Computed values

According to r2SCAN with hybrid band edges, the a-Si0.9Pr0.1O1.95–GaN interface (remark: a learned potential made the glass; this method failed a lab check: barrier for electrons; 4f levels left out) has a conduction band offset (insulator relative to the semiconductor) of 3.583 eV.